Computed values

Formula; Symmetry; Case; Method; Bulk modulus [GPa]
GeAs2Te4; R-3m, rhombohedral; without spin polarization; r2SCAN+rVV10; 37
La2YAl; P4/mmm; -; DFT-r2SCAN; 42
Ti2Co4AgIr; P4/mmm, tetragonal; -; MACE-MPA-0 (machine-learned potential); 206
YMg4Cu; Cmmm, orthorhombic; -; DFT-r2SCAN; 50
BaCrF7; P2_1/c, monoclinic; -; DFT-r2SCAN; 35
PrSiP3; Pna21; -; DFT-r2SCAN; 67
Cr2Ni3Rh3; Pmmm; -; DFT-r2SCAN; 202
La2Zn3GaAl4; P-4m2, tetragonal; -; DFT-r2SCAN; 78
MgPd4Ga2Al; R-3m; -; DFT-r2SCAN; 143
Ta6C2N; P-31m, trigonal; -; DFT-r2SCAN; 289
PuCu2; Imma; -; DFT-r2SCAN; 83
LaCu3P2; C2/m, monoclinic; -; MACE-MPA-0 (machine-learned potential); 97
ErNi2B2; C2/c, monoclinic; -; DFT-r2SCAN; 177
Zr2Ni6Ge; P-3m1; -; DFT-r2SCAN; 186
Sc3TiTa3N8; R-3m, rhombohedral; -; DFT-r2SCAN; 254
ordered CaSe0.25Te0.75; R3m, rhombohedral; -; DFT-PBEsol; 28
LiAg3Ta4O12; R3, rhombohedral; -; DFT-r2SCAN; 147
SrZnAsO; P-3m1, trigonal; -; DFT-r2SCAN; 73
Ti2Pd2Au; Cmcm, orthorhombic; -; DFT-r2SCAN; 167
SrLaPd2Sb2; P-3m1; -; DFT-r2SCAN; 70
Hf2Sn; C2/m, monoclinic; -; DFT-r2SCAN; 116
VMo3; Fm-3m, cubic; -; DFT-r2SCAN; 258
GdIn; P4/mmm, tetragonal; -; DFT-r2SCAN; 58
CaZn2GaSi; I-4m2, tetragonal; -; DFT-r2SCAN; 69